When HfO2 (phase not stated) is measured, the band gap is 6.0 eV (gate oxide). According to HSE06, orthorhombic-I HfO2 (Pbca) has a calculated band gap of 6.01 eV.
At the r2SCAN+rVV10 level, CaYbPBr (R3m, rhombohedral) shows a states at the Fermi level of 0.44 per eV per atom.